Formula & Symmetry & Functional & Remark & Enthalpy of formation [eV/atom] \\
\hline
Na2Rh3Se6 & C2/m & DFT-r2SCAN & - & -0.71 \\
MnPO4 & P21/c & r2SCAN+U+rVV10 & - & -2.24 \\
As3SeS5I & P1 & r2SCAN+D4 & - & -0.05 \\
In2Li2SiSe4 & Ibam & r2SCAN+rVV10 & - & -0.76 \\
RuLiSi & P4/nmm & DFT-r2SCAN & - & -0.41 \\
Al5W & P6322 & DFT-r2SCAN & doubtful: it includes the strain energy of another functional's geometry & -0.18 \\
PbTiF6 & F-43m & DFT-r2SCAN & - & -3.19 \\
LuPaO4 & C2/m & DFT-r2SCAN & - & -3.98 \\
HgCuCsTe2 & I-4m2 & DFT-r2SCAN & - & -0.48 \\
MoAlO3 & R32 & r2SCAN+U & - & -2.54 \\
Cu2Ac2O5 & P42/mmc & DFT-r2SCAN & - & -2.35 \\
BaSrTh2N4 & P63/mmc & r2SCAN+rVV10 & - & -1.54 \\